[r2SCAN with HSE06 band edges] a-HfO2 with a HfTi overlayer (remark: a learned potential made the glass; doubtful): hole injection barrier = 4.305 eV
[r2SCAN with HSE06 band edges] crystalline ZrC on amorphous HfO2 with 4.5 O/nm² between them (remark: a learned potential made the glass; doubtful): hole injection barrier = 4.58 eV
[r2SCAN with HSE06 band edges] crystalline HfTiN2 on amorphous ZrO2 with 4.5 O/nm² between them (remark: a learned potential made the glass; doubtful): hole injection barrier = 3.233 eV